First-principles data

CuAuS4 (P2/c), holes by r²SCAN + SOC (remark: The undoped crystal's own electrons and holes change the coefficient by 10 μV/K or more up to 10¹⁸ per cm³ at 300 K, up to 10¹⁹ at 600 K and up to 10²⁰ at 900 K, and the second set's often at heavier doping and lower temperature too. Those values, of which some even have their sign reversed, hang on the gap, and on giving electrons and holes the same relaxation time. r2SCAN usually makes a gap too narrow. HSE06 gives these bands a gap of 0.71 eV) -> Seebeck coefficient (1e+18 cm⁻³ doping, 900 K) -24 uV/K, Seebeck coefficient (1e+19 cm⁻³ doping, 900 K) 2 uV/K, Seebeck coefficient (1e+20 cm⁻³ doping, 900 K) 169 uV/K, Seebeck coefficient (1e+21 cm⁻³ doping, 900 K) 122 uV/K